Computed values

LaScO$_{2}$S (P4mm), mobile holes (h⁺) by r2SCAN + SOC → absolute Seebeck coefficient S(T = 600 K) at doping level N = 1e+18 cm⁻³ 653 uV/K, absolute Seebeck coefficient S(T = 600 K) at doping level N = 1e+19 cm⁻³ 456 uV/K, absolute Seebeck coefficient S(T = 600 K) at doping level N = 1e+20 cm⁻³ 269 uV/K, absolute Seebeck coefficient S(T = 600 K) at doping level N = 1e+21 cm⁻³ 123 uV/K
PbZrS$_{3}$ (Pnma), mobile holes (h⁺) by r2SCAN + SOC → absolute Seebeck coefficient S(T = 600 K) at doping level N = 1e+18 cm⁻³ 657 uV/K, absolute Seebeck coefficient S(T = 600 K) at doping level N = 1e+19 cm⁻³ 459 uV/K, absolute Seebeck coefficient S(T = 600 K) at doping level N = 1e+20 cm⁻³ 265 uV/K, absolute Seebeck coefficient S(T = 600 K) at doping level N = 1e+21 cm⁻³ 95 uV/K
Y3In3ZrSe8 (R-3m), holes by r2SCAN + SOC (remark: The undoped crystal's own electrons and holes change the coefficient by 10 μV/K or more up to 10¹⁸ per cm³ at 300 K, up to 10¹⁹ at 600 K and up to 10¹⁹ at 900 K, and the second set's often at heavier doping and lower temperature too. Those values hang on the gap, and on giving electrons and holes the same relaxation time. r2SCAN usually makes a gap too narrow. HSE06 gives these bands a gap of 0.48 eV) → absolute Seebeck coefficient S(T = 600 K) at doping level N = 1e+18 cm⁻³ 138 uV/K, absolute Seebeck coefficient S(T = 600 K) at doping level N = 1e+19 cm⁻³ 189 uV/K, absolute Seebeck coefficient S(T = 600 K) at doping level N = 1e+20 cm⁻³ 78 uV/K
NaCd4P3 (R-3m), holes by HSE06 + SOC → absolute Seebeck coefficient S(T = 600 K) at doping level N = 1e+18 cm⁻³ 574 uV/K, absolute Seebeck coefficient S(T = 600 K) at doping level N = 1e+19 cm⁻³ 380 uV/K, absolute Seebeck coefficient S(T = 600 K) at doping level N = 1e+20 cm⁻³ 194 uV/K, absolute Seebeck coefficient S(T = 600 K) at doping level N = 1e+21 cm⁻³ 70 uV/K
In$_{7}$GeIrO$_{8}$ (F$\bar{4}$3m), conduction electrons by HSE06 + SOC → absolute Seebeck coefficient S(T = 600 K) at doping level N = 1e+18 cm⁻³ -353 uV/K, absolute Seebeck coefficient S(T = 600 K) at doping level N = 1e+19 cm⁻³ -170 uV/K, absolute Seebeck coefficient S(T = 600 K) at doping level N = 1e+20 cm⁻³ -54 uV/K
orthorhombic LiTiO(PO$_{4}$), mobile holes (h⁺) by HSE06 + SOC → absolute Seebeck coefficient S(T = 600 K) at doping level N = 1e+18 cm⁻³ 759 uV/K, absolute Seebeck coefficient S(T = 600 K) at doping level N = 1e+19 cm⁻³ 560 uV/K, absolute Seebeck coefficient S(T = 600 K) at doping level N = 1e+20 cm⁻³ 362 uV/K, absolute Seebeck coefficient S(T = 600 K) at doping level N = 1e+21 cm⁻³ 168 uV/K
RbH2PO2 (Pnma), holes by HSE06 + SOC (remark: The holes are so heavy that they may hop rather than move in bands, which the calculation assumes) → absolute Seebeck coefficient S(T = 600 K) at doping level N = 1e+18 cm⁻³ 805 uV/K, absolute Seebeck coefficient S(T = 600 K) at doping level N = 1e+19 cm⁻³ 606 uV/K, absolute Seebeck coefficient S(T = 600 K) at doping level N = 1e+20 cm⁻³ 407 uV/K, absolute Seebeck coefficient S(T = 600 K) at doping level N = 1e+21 cm⁻³ 204 uV/K
Ca$_{5}$SnTe$_{6}$ (C2/m), mobile holes (h⁺) by r2SCAN + SOC → absolute Seebeck coefficient S(T = 600 K) at doping level N = 1e+18 cm⁻³ 722 uV/K, absolute Seebeck coefficient S(T = 600 K) at doping level N = 1e+19 cm⁻³ 524 uV/K, absolute Seebeck coefficient S(T = 600 K) at doping level N = 1e+20 cm⁻³ 327 uV/K, absolute Seebeck coefficient S(T = 600 K) at doping level N = 1e+21 cm⁻³ 135 uV/K
AgH$_{3}$C$_{5}$O$_{3}$S (P$\bar{1}$), conduction electrons by r2SCAN + SOC (remark: The electrons are so heavy that they may hop rather than move in bands, which the calculation assumes) → absolute Seebeck coefficient S(T = 600 K) at doping level N = 1e+18 cm⁻³ -726 uV/K, absolute Seebeck coefficient S(T = 600 K) at doping level N = 1e+19 cm⁻³ -527 uV/K, absolute Seebeck coefficient S(T = 600 K) at doping level N = 1e+20 cm⁻³ -328 uV/K, absolute Seebeck coefficient S(T = 600 K) at doping level N = 1e+21 cm⁻³ -123 uV/K
AgAsSe2 (R-3m), electrons by HSE06 + SOC → absolute Seebeck coefficient S(T = 600 K) at doping level N = 1e+18 cm⁻³ -159 uV/K, absolute Seebeck coefficient S(T = 600 K) at doping level N = 1e+19 cm⁻³ -345 uV/K, absolute Seebeck coefficient S(T = 600 K) at doping level N = 1e+20 cm⁻³ -199 uV/K, absolute Seebeck coefficient S(T = 600 K) at doping level N = 1e+21 cm⁻³ -75 uV/K
Zn2OSe (I-42d), holes by HSE06 + SOC → absolute Seebeck coefficient S(T = 600 K) at doping level N = 1e+18 cm⁻³ 771 uV/K, absolute Seebeck coefficient S(T = 600 K) at doping level N = 1e+19 cm⁻³ 573 uV/K, absolute Seebeck coefficient S(T = 600 K) at doping level N = 1e+20 cm⁻³ 375 uV/K, absolute Seebeck coefficient S(T = 600 K) at doping level N = 1e+21 cm⁻³ 182 uV/K
BaLaAuS$_{3}$ (Cmcm), conduction electrons by HSE06 + SOC → absolute Seebeck coefficient S(T = 600 K) at doping level N = 1e+18 cm⁻³ -594 uV/K, absolute Seebeck coefficient S(T = 600 K) at doping level N = 1e+19 cm⁻³ -397 uV/K, absolute Seebeck coefficient S(T = 600 K) at doping level N = 1e+20 cm⁻³ -209 uV/K, absolute Seebeck coefficient S(T = 600 K) at doping level N = 1e+21 cm⁻³ -68 uV/K
Sr(N$_{3}$)$_{2}$ (Fddd), conduction electrons by r2SCAN + SOC → absolute Seebeck coefficient S(T = 600 K) at doping level N = 1e+18 cm⁻³ -583 uV/K, absolute Seebeck coefficient S(T = 600 K) at doping level N = 1e+19 cm⁻³ -386 uV/K, absolute Seebeck coefficient S(T = 600 K) at doping level N = 1e+20 cm⁻³ -198 uV/K, absolute Seebeck coefficient S(T = 600 K) at doping level N = 1e+21 cm⁻³ -68 uV/K
MgIn2SnAs4 (I-42m), electrons by HSE06 + SOC → absolute Seebeck coefficient S(T = 600 K) at doping level N = 1e+18 cm⁻³ -243 uV/K, absolute Seebeck coefficient S(T = 600 K) at doping level N = 1e+19 cm⁻³ -94 uV/K
HfGeTe$_{4}$ (Cmc2$_{1}$), conduction electrons by r2SCAN + SOC (remark: The undoped crystal's own electrons and holes change the coefficient by 10 μV/K or more up to 10¹⁸ per cm³ at 600 K and up to 10¹⁹ at 900 K, and the second set's often at heavier doping and lower temperature too. Those values hang on the gap, and on giving electrons and holes the same relaxation time. r2SCAN usually makes a gap too narrow. HSE06 gives these bands a gap of 0.64 eV) → absolute Seebeck coefficient S(T = 600 K) at doping level N = 1e+18 cm⁻³ -262 uV/K, absolute Seebeck coefficient S(T = 600 K) at doping level N = 1e+19 cm⁻³ -382 uV/K, absolute Seebeck coefficient S(T = 600 K) at doping level N = 1e+20 cm⁻³ -208 uV/K, absolute Seebeck coefficient S(T = 600 K) at doping level N = 1e+21 cm⁻³ -69 uV/K
BaSi4O9 (P321), holes by HSE06 + SOC → absolute Seebeck coefficient S(T = 600 K) at doping level N = 1e+18 cm⁻³ 730 uV/K, absolute Seebeck coefficient S(T = 600 K) at doping level N = 1e+19 cm⁻³ 531 uV/K, absolute Seebeck coefficient S(T = 600 K) at doping level N = 1e+20 cm⁻³ 334 uV/K, absolute Seebeck coefficient S(T = 600 K) at doping level N = 1e+21 cm⁻³ 143 uV/K
LaCoC$_{2}$ (Cc), conduction electrons by r2SCAN + SOC (remark: The undoped crystal's own electrons and holes change the coefficient by 10 μV/K or more up to 10²⁰ per cm³ at 300 K, up to 10²¹ at 600 K and up to 10²¹ at 900 K, and the second set's often at heavier doping and lower temperature too. Those values hang on the gap, and on giving electrons and holes the same relaxation time. r2SCAN usually makes a gap too narrow. HSE06 gives these bands a gap of 0.31 eV) → absolute Seebeck coefficient S(T = 600 K) at doping level N = 1e+18 cm⁻³ -28 uV/K, absolute Seebeck coefficient S(T = 600 K) at doping level N = 1e+19 cm⁻³ -31 uV/K, absolute Seebeck coefficient S(T = 600 K) at doping level N = 1e+20 cm⁻³ -57 uV/K, absolute Seebeck coefficient S(T = 600 K) at doping level N = 1e+21 cm⁻³ -126 uV/K
Ag$_{3}$PSe$_{4}$ (I$\bar{4}$2m), mobile holes (h⁺) by HSE06 + SOC → absolute Seebeck coefficient S(T = 600 K) at doping level N = 1e+18 cm⁻³ 756 uV/K, absolute Seebeck coefficient S(T = 600 K) at doping level N = 1e+19 cm⁻³ 558 uV/K, absolute Seebeck coefficient S(T = 600 K) at doping level N = 1e+20 cm⁻³ 361 uV/K, absolute Seebeck coefficient S(T = 600 K) at doping level N = 1e+21 cm⁻³ 171 uV/K
Ag$_{2}$Al$_{2}$TeSe$_{3}$ (C2), conduction electrons by r2SCAN + SOC → absolute Seebeck coefficient S(T = 600 K) at doping level N = 1e+18 cm⁻³ -354 uV/K, absolute Seebeck coefficient S(T = 600 K) at doping level N = 1e+19 cm⁻³ -171 uV/K, absolute Seebeck coefficient S(T = 600 K) at doping level N = 1e+20 cm⁻³ -54 uV/K
Mg4HgS5 (R3m), electrons by HSE06 + SOC → absolute Seebeck coefficient S(T = 600 K) at doping level N = 1e+18 cm⁻³ -428 uV/K, absolute Seebeck coefficient S(T = 600 K) at doping level N = 1e+19 cm⁻³ -236 uV/K, absolute Seebeck coefficient S(T = 600 K) at doping level N = 1e+20 cm⁻³ -76 uV/K
Ba2Sr(PO4)2 (R-3m), holes by HSE06 + SOC → absolute Seebeck coefficient S(T = 600 K) at doping level N = 1e+18 cm⁻³ 771 uV/K, absolute Seebeck coefficient S(T = 600 K) at doping level N = 1e+19 cm⁻³ 573 uV/K, absolute Seebeck coefficient S(T = 600 K) at doping level N = 1e+20 cm⁻³ 376 uV/K, absolute Seebeck coefficient S(T = 600 K) at doping level N = 1e+21 cm⁻³ 186 uV/K
BiInO$_{4}$ (P2/c), conduction electrons by HSE06 + SOC → absolute Seebeck coefficient S(T = 600 K) at doping level N = 1e+18 cm⁻³ -357 uV/K, absolute Seebeck coefficient S(T = 600 K) at doping level N = 1e+19 cm⁻³ -172 uV/K, absolute Seebeck coefficient S(T = 600 K) at doping level N = 1e+20 cm⁻³ -52 uV/K
La2Si3O9 (P63/m), holes by HSE06 + SOC → absolute Seebeck coefficient S(T = 600 K) at doping level N = 1e+18 cm⁻³ 761 uV/K, absolute Seebeck coefficient S(T = 600 K) at doping level N = 1e+19 cm⁻³ 562 uV/K, absolute Seebeck coefficient S(T = 600 K) at doping level N = 1e+20 cm⁻³ 364 uV/K, absolute Seebeck coefficient S(T = 600 K) at doping level N = 1e+21 cm⁻³ 166 uV/K
SrInAsO (P6$_{3}$mc), mobile holes (h⁺) by r2SCAN + SOC → absolute Seebeck coefficient S(T = 600 K) at doping level N = 1e+18 cm⁻³ 529 uV/K, absolute Seebeck coefficient S(T = 600 K) at doping level N = 1e+19 cm⁻³ 335 uV/K, absolute Seebeck coefficient S(T = 600 K) at doping level N = 1e+20 cm⁻³ 171 uV/K, absolute Seebeck coefficient S(T = 600 K) at doping level N = 1e+21 cm⁻³ 74 uV/K
TaIrSi (Pnma), holes by HSE06 + SOC → absolute Seebeck coefficient S(T = 600 K) at doping level N = 1e+18 cm⁻³ -6 uV/K, absolute Seebeck coefficient S(T = 600 K) at doping level N = 1e+19 cm⁻³ -6 uV/K, absolute Seebeck coefficient S(T = 600 K) at doping level N = 1e+20 cm⁻³ -5 uV/K, absolute Seebeck coefficient S(T = 600 K) at doping level N = 1e+21 cm⁻³ 1 uV/K
BaTe$_{2}$ (Pnma), conduction electrons by r2SCAN + SOC (remark: The undoped crystal's own electrons and holes change the coefficient by 10 μV/K or more up to 10¹⁸ per cm³ at 600 K and up to 10¹⁹ at 900 K, and the second set's often at heavier doping and lower temperature too. Those values hang on the gap, and on giving electrons and holes the same relaxation time. r2SCAN usually makes a gap too narrow. HSE06 gives these bands a gap of 0.76 eV) → absolute Seebeck coefficient S(T = 600 K) at doping level N = 1e+18 cm⁻³ -438 uV/K, absolute Seebeck coefficient S(T = 600 K) at doping level N = 1e+19 cm⁻³ -396 uV/K, absolute Seebeck coefficient S(T = 600 K) at doping level N = 1e+20 cm⁻³ -206 uV/K, absolute Seebeck coefficient S(T = 600 K) at doping level N = 1e+21 cm⁻³ -56 uV/K
MoAlB MAB phase (Cmcm), mobile holes (h⁺) by r2SCAN + SOC (remark: The undoped crystal's own electrons and holes change the coefficient by 10 μV/K or more up to 10²¹ per cm³ at 300 K, up to 10²¹ at 600 K and up to 10²¹ at 900 K, and the second set's often at heavier doping and lower temperature too. Those values, of which some even have their sign reversed, hang on the overlap, and on giving electrons and holes the same relaxation time. r2SCAN can close a real gap. HSE06 gives these bands no gap) → absolute Seebeck coefficient S(T = 600 K) at doping level N = 1e+18 cm⁻³ -18 uV/K, absolute Seebeck coefficient S(T = 600 K) at doping level N = 1e+19 cm⁻³ -18 uV/K, absolute Seebeck coefficient S(T = 600 K) at doping level N = 1e+20 cm⁻³ -17 uV/K, absolute Seebeck coefficient S(T = 600 K) at doping level N = 1e+21 cm⁻³ -11 uV/K
inverse spinel Mg$_{2}$SnO$_{4}$ (Imma), mobile holes (h⁺) by r2SCAN + SOC → absolute Seebeck coefficient S(T = 600 K) at doping level N = 1e+18 cm⁻³ 850 uV/K, absolute Seebeck coefficient S(T = 600 K) at doping level N = 1e+19 cm⁻³ 651 uV/K, absolute Seebeck coefficient S(T = 600 K) at doping level N = 1e+20 cm⁻³ 453 uV/K, absolute Seebeck coefficient S(T = 600 K) at doping level N = 1e+21 cm⁻³ 253 uV/K
Mg$_{2}$SnSiN$_{4}$ (I$\bar{4}$2m), conduction electrons by HSE06 + SOC → absolute Seebeck coefficient S(T = 600 K) at doping level N = 1e+18 cm⁻³ -414 uV/K, absolute Seebeck coefficient S(T = 600 K) at doping level N = 1e+19 cm⁻³ -223 uV/K, absolute Seebeck coefficient S(T = 600 K) at doping level N = 1e+20 cm⁻³ -76 uV/K
CsPt$_{2}$Se$_{3}$ (R$\bar{3}$m), conduction electrons by HSE06 + SOC → absolute Seebeck coefficient S(T = 600 K) at doping level N = 1e+18 cm⁻³ -583 uV/K, absolute Seebeck coefficient S(T = 600 K) at doping level N = 1e+19 cm⁻³ -385 uV/K, absolute Seebeck coefficient S(T = 600 K) at doping level N = 1e+20 cm⁻³ -198 uV/K, absolute Seebeck coefficient S(T = 600 K) at doping level N = 1e+21 cm⁻³ -57 uV/K
GeAs$_{2}$Te$_{4}$ (R$\bar{3}$m), conduction electrons by r2SCAN + SOC (remark: The undoped crystal's own electrons and holes change the coefficient by 10 μV/K or more up to 10¹⁸ per cm³ at 300 K, up to 10¹⁹ at 600 K and up to 10²⁰ at 900 K, and the second set's often at heavier doping and lower temperature too. Those values hang on the gap, and on giving electrons and holes the same relaxation time. r2SCAN usually makes a gap too narrow. HSE06 gives these bands a gap of 0.31 eV) → absolute Seebeck coefficient S(T = 600 K) at doping level N = 1e+20 cm⁻³ -186 uV/K, absolute Seebeck coefficient S(T = 600 K) at doping level N = 1e+21 cm⁻³ -108 uV/K
Zn3Te2Se (Cc), electrons by HSE06 + SOC → absolute Seebeck coefficient S(T = 600 K) at doping level N = 1e+18 cm⁻³ -319 uV/K, absolute Seebeck coefficient S(T = 600 K) at doping level N = 1e+19 cm⁻³ -143 uV/K, absolute Seebeck coefficient S(T = 600 K) at doping level N = 1e+20 cm⁻³ -55 uV/K